DFT results

| compound | space group | method | formation energy [eV/atom] |
|---|---|---|---|
| SeSr$_3$Te$_2$ | Immm, orthorhombic | HSE06 | -2.0 |
| Al$_5$AsPSb$_3$ | R3m, rhombohedral | HSE06 | -0.4 |
| CaCdCl$_6$Pb | P$\bar{3}$1c, trigonal | r2SCAN+rVV10 | -1.9 |
| PbC$_{12}$N$_4$H$_{10}$Br$_2$ | P$\bar{1}$, triclinic | r2SCAN+rVV10 | 0.0 |